Simulation summary

NaCeSe2 (space group R-3m) | r2SCAN+rVV10 | bulk/shear modulus ratio 1.60 | longitudinal wave velocity 3.82 km/s | speed of sound (transverse waves) 2.23 km/s | average sound velocity 2.48 km/s | ΘD 245 K | amorphous limit of the lattice thermal conductivity 0.51 W m⁻¹ K⁻¹
BaPtIn2Sn intermetallic (space group No. 107) | r²SCAN (remark: metallic, and in good metals electrons carry most of the heat) | bulk/shear modulus ratio 2.45 | longitudinal wave velocity 3.39 km/s | speed of sound (transverse waves) 1.74 km/s | average sound velocity 1.95 km/s | ΘD 194 K | amorphous limit of the lattice thermal conductivity 0.42 W m⁻¹ K⁻¹
SrMgAg2Al (space group I-4m2) | r²SCAN (remark: metallic, and in good metals electrons carry most of the heat) | bulk/shear modulus ratio 3.59 | longitudinal wave velocity 3.79 km/s | speed of sound (transverse waves) 1.71 km/s | average sound velocity 1.93 km/s | ΘD 200 K | amorphous limit of the lattice thermal conductivity 0.49 W m⁻¹ K⁻¹
CaAu2Al intermetallic (space group No. 62) | r²SCAN (remark: metallic, and in good metals electrons carry most of the heat) | bulk/shear modulus ratio 2.68 | longitudinal wave velocity 3.54 km/s | speed of sound (transverse waves) 1.77 km/s | average sound velocity 1.98 km/s | ΘD 216 K | amorphous limit of the lattice thermal conductivity 0.53 W m⁻¹ K⁻¹
Cu2ZnO3 (space group Pmmn) | r²SCAN | bulk/shear modulus ratio 2.28 | longitudinal wave velocity 5.08 km/s | speed of sound (transverse waves) 2.67 km/s | average sound velocity 2.99 km/s | ΘD 410 K | amorphous limit of the lattice thermal conductivity 1.2 W m⁻¹ K⁻¹
TiCuIn (space group Cmcm) | r²SCAN (remark: metallic, and in good metals electrons carry most of the heat) | bulk/shear modulus ratio 2.01 | longitudinal wave velocity 4.88 km/s | speed of sound (transverse waves) 2.67 km/s | average sound velocity 2.97 km/s | ΘD 349 K | amorphous limit of the lattice thermal conductivity 0.88 W m⁻¹ K⁻¹
NbNiZn intermetallic (space group No. 194) | r²SCAN (remark: metallic, and in good metals electrons carry most of the heat) | bulk/shear modulus ratio 2.17 | longitudinal wave velocity 5.76 km/s | speed of sound (transverse waves) 3.07 km/s | average sound velocity 3.43 km/s | ΘD 427 K | amorphous limit of the lattice thermal conductivity 1.2 W m⁻¹ K⁻¹
PrNiIn intermetallic (space group No. 189) | r²SCAN (remark: metallic, and in good metals electrons carry most of the heat) | bulk/shear modulus ratio 3.17 | longitudinal wave velocity 3.81 km/s | speed of sound (transverse waves) 1.80 km/s | average sound velocity 2.02 km/s | ΘD 216 K | amorphous limit of the lattice thermal conductivity 0.53 W m⁻¹ K⁻¹
BaLa2MgRu intermetallic (space group No. 123) | r²SCAN (remark: metallic, and in good metals electrons carry most of the heat) | bulk/shear modulus ratio 1.99 | longitudinal wave velocity 3.46 km/s | speed of sound (transverse waves) 1.90 km/s | average sound velocity 2.11 km/s | ΘD 195 K | amorphous limit of the lattice thermal conductivity 0.39 W m⁻¹ K⁻¹
erbium scandium sulfide ErScS3 (space group No. 62) | r²SCAN | bulk/shear modulus ratio 2.08 | longitudinal wave velocity 5.25 km/s | speed of sound (transverse waves) 2.84 km/s | average sound velocity 3.17 km/s | ΘD 342 K | amorphous limit of the lattice thermal conductivity 0.80 W m⁻¹ K⁻¹
CrCuAl2 intermetallic (space group No. 123) | r²SCAN (remark: metallic, and in good metals electrons carry most of the heat) | bulk/shear modulus ratio 1.77 | longitudinal wave velocity 6.00 km/s | speed of sound (transverse waves) 3.40 km/s | average sound velocity 3.79 km/s | ΘD 473 K | amorphous limit of the lattice thermal conductivity 1.3 W m⁻¹ K⁻¹
strontium chromium tantalum oxide Sr3CrTa2O9 (space group No. 164) | r2SCAN+U (remark: metallic, and in good metals electrons carry most of the heat) | bulk/shear modulus ratio 1.78 | longitudinal wave velocity 6.71 km/s | speed of sound (transverse waves) 3.80 km/s | average sound velocity 4.23 km/s | ΘD 542 K | amorphous limit of the lattice thermal conductivity 1.5 W m⁻¹ K⁻¹